First-principles data

crystal; symmetry; functional; result
AsAu6SiSr2; Pmmn; DFT-r2SCAN; "orbital-resolved DOS at E_F for Sr 4d (eV⁻¹ per Sr atom) 0.50; orbital-resolved DOS at E_F for Au 5d (eV⁻¹ per Au atom) 0.066; orbital-resolved DOS at E_F for Si 3p (eV⁻¹ per Si atom) 0.35; orbital-resolved DOS at E_F for As 4s (eV⁻¹ per As atom) 0.046; orbital-resolved DOS at E_F for As 4p (eV⁻¹ per As atom) 0.31"
Cu2Gd4O; I4/mmm; DFT-r2SCAN; "orbital-resolved DOS at E_F for Gd 5d (eV⁻¹ per Gd atom) 1.15; orbital-resolved DOS at E_F for Gd 4f (eV⁻¹ per Gd atom) 0.056; orbital-resolved DOS at E_F for Cu 3d (eV⁻¹ per Cu atom) 0.080; orbital-resolved DOS at E_F for O 2p (eV⁻¹ per O atom) 0.032"
AgCs2F6Pd; Fm-3m; DFT-r2SCAN; "orbital-resolved DOS at E_F for Ag 4d (eV⁻¹ per Ag atom) 0.21; orbital-resolved DOS at E_F for Pd 4d (eV⁻¹ per Pd atom) 0.64; orbital-resolved DOS at E_F for F 2p (eV⁻¹ per F atom) 0.10"
Mg2Sr; Imma; DFT-r2SCAN; orbital-resolved DOS at E_F for Sr 4d (eV⁻¹ per Sr atom) 0.92